Computed values

[r2SCAN meta-GGA] AgCuHfSe3 [Cmcm]: d_NN(Cu–Se) = 2.39 angstrom, d_NN(Hf–Se) = 2.67 angstrom, d_NN(Ag–Se) = 2.97 angstrom
[r2SCAN+rVV10] NaNdTe2 [R-3m, #166]: d_NN(Nd–Te) = 3.17 angstrom, d_NN(Na–Te) = 3.23 angstrom
[r2SCAN meta-GGA] BaZr2O5 [C2/m, #12]: d_NN(Zr–O) = 1.94 angstrom, d_NN(Ba–O) = 2.67 angstrom
[r2SCAN+U+rVV10] CsUVBr6 [P312, #149]: d_NN(V–Br) = 2.67 angstrom, d_NN(U–Br) = 2.91 angstrom, d_NN(Cs–Br) = 3.56 angstrom
[r2SCAN+rVV10] Sr8As5S [I-4, #82]: d_NN(Sr–S) = 3.06 angstrom, d_NN(Sr–As) = 3.10 angstrom
[r2SCAN meta-GGA] LuCm(PO4)2 [I-4m2, #119]: d_NN(P–O) = 1.54 angstrom, d_NN(Lu–O) = 2.32 angstrom, nearest-neighbour distance d(Cm–O) = 2.35 angstrom
[r2SCAN meta-GGA] KZn(BH4)Cl2 [P2_1/m, #11]: d_NN(B–H) = 1.20 angstrom, d_NN(Zn–H) = 1.82 angstrom, d_NN(Zn–Cl) = 2.22 angstrom, d_NN(K–H) = 2.73 angstrom
[r2SCAN meta-GGA] Z-phase CrNbN: d_NN(Cr–N) = 2.03 angstrom, d_NN(Nb–N) = 2.16 angstrom
[r2SCAN meta-GGA] La8AuSn2 [C2/m, #12]: d_NN(La–Au) = 3.12 angstrom, d_NN(La–Sn) = 3.31 angstrom
[r2SCAN meta-GGA] Ni14PdCu [Amm2, #38]: shortest Ni–Ni distance = 2.44 angstrom, d_NN(Ni–Cu) = 2.48 angstrom, d_NN(Ni–Pd) = 2.49 angstrom
[r2SCAN+U] CuMnGaO4 [P4122]: d_NN(Mn–O) = 1.93 angstrom, d_NN(Ga–O) = 1.98 angstrom, d_NN(Cu–O) = 2.00 angstrom
[r2SCAN+rVV10] EuZrSb2 [R-3m, #166]: d_NN(Zr–Sb) = 2.95 angstrom, d_NN(Eu–Sb) = 3.17 angstrom
[r2SCAN+rVV10] KScGe2Cl8 [P-1, #2]: d_NN(Ge–Cl) = 2.27 angstrom, d_NN(Sc–Cl) = 2.42 angstrom, d_NN(K–Cl) = 3.06 angstrom
[r2SCAN+rVV10] LiTlPu2Te4 [Cm, #8]: d_NN(Li–Te) = 2.68 angstrom, d_NN(Pu–Te) = 3.10 angstrom, d_NN(Tl–Te) = 3.40 angstrom
[r2SCAN meta-GGA] KNaO [P4/nmm]: d_NN(Na–O) = 2.36 angstrom, d_NN(K–O) = 2.65 angstrom
[r2SCAN meta-GGA] ZrRuRhAl [F-43m, #216]: d_NN(Ru–Al) = 2.71 angstrom, d_NN(Zr–Rh) = 2.71 angstrom, d_NN(Zr–Ru) = 2.71 angstrom